DFT results

With rVV10, we obtain for 12R-lead(II) iodide a volume of the unit cell (hexagonal axes, 18 atoms) of 770.5 Å³.
With r2SCAN, we obtain for Ga3B2N5 in I-4m2 a volume of the unit cell of 180.0 Å³ and a number of atoms in the cell of 20.
Calculations on the lanthanum nickel boride LaNi12B6 in Cmc21 with r2SCAN yield a volume of the unit cell (Z = 4) of 772.2 Å³.
With r2SCAN, we obtain for the palladium tin arsenide Pd8Sn2As in P4/mmm a volume of the unit cell (11 atoms) of 177.5 Å³.
With r2SCAN, we obtain for pyrochlore Tm2Mn2O7 a volume of the unit cell (88 atoms) of 940.7 Å³ and a volume per atom of 10.69 Å³.
With optPBE-vdW, we obtain for the hafnium tantalum vanadium carbide HfTa2V3C6 in P4/mmm a volume of the unit cell of 127.1 Å³ and a number of atoms in the cell of 12.
Calculations on intermetallic PrPt2Al3 in C2/m with r2SCAN yield a volume of the unit cell of 670.7 Å³ and a number of atoms in the cell of 36.
With r2SCAN, we obtain for Zr2Ta2C3N in I4/mmm a volume of the unit cell of 189.3 Å³ and a number of atoms in the cell of 16.
Calculations on xenotime-type europium phosphate with r²SCAN+rVV10 yield a volume of the unit cell of 300.5 Å³ and a number of formula units Z of 4.
With r²SCAN+D3(BJ), we obtain for V2Pt2S6TeSe in Cm a volume of the unit cell (24 atoms) of 470.5 Å³.
Calculations on anglesite (lead(II) sulfate) in Pnma with r²SCAN0 yield a volume of the unit cell (Z = 4) of 317.5 Å³.
With r2SCAN, we obtain for Hf4CN in I41md a volume of the unit cell of 379.7 Å³ and a number of atoms in the cell of 24.